{"formula": "a-B0.8Ga0.2O1.5/gallium nitride gate stack", "xc": "r²SCAN", "remark": "a learned potential made the glass", "density of the dielectric [g/cm3]": 2.169, "gate dielectric optical permittivity ε_opt": 2.148}
{"formula": "amorphous Y2O3 on GaAs", "xc": "r²SCAN", "remark": "a learned potential made the glass; this method failed its lab check", "density of the dielectric [g/cm3]": 4.997, "gate dielectric optical permittivity ε_opt": 3.810}
{"formula": "a-Mg0.8Sc0.2O0.94N0.1/indium arsenide gate stack", "xc": "r²SCAN", "remark": "a learned potential made the glass; this method failed its lab check", "density of the dielectric [g/cm3]": 3.054, "gate dielectric optical permittivity ε_opt": 3.389}
{"formula": "a-Sc0.6Mg0.4O1.3/4H-SiC gate stack", "xc": "r²SCAN", "remark": "a learned potential made the glass", "density of the dielectric [g/cm3]": 3.403, "gate dielectric optical permittivity ε_opt": 3.700}
{"formula": "a-Si0.6P0.4O2.2/gallium nitride gate stack", "xc": "r²SCAN", "remark": "a learned potential made the glass", "density of the dielectric [g/cm3]": 2.073, "gate dielectric optical permittivity ε_opt": 2.036}
{"formula": "a-Al0.6P0.4O1.9/InGaP2 gate stack", "xc": "r²SCAN", "remark": "a learned potential made the glass; this method failed its lab check", "density of the dielectric [g/cm3]": 2.284, "gate dielectric optical permittivity ε_opt": 2.168}
{"formula": "amorphous Ho0.8Sn0.2O1.6 on 4H-SiC", "xc": "r²SCAN", "remark": "a learned potential made the glass", "density of the dielectric [g/cm3]": 8.237, "gate dielectric optical permittivity ε_opt": 3.878}
{"formula": "amorphous Sc0.7Zr0.3O1N0.43 on Ge", "xc": "r²SCAN", "remark": "a learned potential made the glass; this method failed its lab check", "density of the dielectric [g/cm3]": 4.227, "gate dielectric optical permittivity ε_opt": 5.206}